First-principles data

- intermetallic TaCrNi6 (Pmm2): r2SCAN energy above hull 23 meV/atom, cohesive energy 5.07 eV/atom, states at Fermi level 0.70 per eV per atom, unenhanced Sommerfeld coefficient 13.28 mJ/(mol K²), density 10.56 g/cm³, formation energy with spin-orbit coupling -0.150 eV/atom
- HfFe4Ge2 (P42/mnm): r2SCAN energy above hull 97 meV/atom, cohesive energy 4.87 eV/atom, states at Fermi level 0.62 per eV per atom, unenhanced Sommerfeld coefficient 10.22 mJ/(mol K²), density 9.30 g/cm³, formation energy with spin-orbit coupling -0.184 eV/atom
- titanium nickel boride (Ti2NiB2) (P4/mbm): r2SCAN energy above hull 58 meV/atom, cohesive energy 6.05 eV/atom, states at Fermi level 0.55 per eV per atom, unenhanced Sommerfeld coefficient 6.55 mJ/(mol K²), density 5.65 g/cm³
- copper telluride (CuTe3) (R-3m): r²SCAN+rVV10 energy above hull 87 meV/atom, cohesive energy 2.86 eV/atom, states at Fermi level 0.49 per eV per atom, unenhanced Sommerfeld coefficient 4.64 mJ/(mol K²), density 7.40 g/cm³, formation energy with spin-orbit coupling 0.052 eV/atom
- intermetallic CaFe2Ni3 (P6/mmm): r2SCAN energy above hull 31 meV/atom, cohesive energy 4.31 eV/atom, states at Fermi level 0.37 per eV per atom, unenhanced Sommerfeld coefficient 5.16 mJ/(mol K²), density 6.39 g/cm³
- thallium mercury rhodium oxide (Tl2Hg2RhO6) (C2/m): r2SCAN energy above hull 67 meV/atom, cohesive energy 3.15 eV/atom, states at Fermi level 0.19 per eV per atom, unenhanced Sommerfeld coefficient 5.0 mJ/(mol K²), density 9.40 g/cm³, formation energy with spin-orbit coupling -0.621 eV/atom
- intermetallic MgSn (Amm2): r2SCAN energy above hull 174 meV/atom, cohesive energy 2.51 eV/atom, states at Fermi level 0.42 per eV per atom, unenhanced Sommerfeld coefficient 2.00 mJ/(mol K²), density 4.95 g/cm³, formation energy with spin-orbit coupling -0.020 eV/atom
- intermetallic TiCu6Be6 (Immm): r2SCAN energy above hull 11 meV/atom, cohesive energy 4.06 eV/atom, states at Fermi level 0.47 per eV per atom, unenhanced Sommerfeld coefficient 14.4 mJ/(mol K²), density 6.11 g/cm³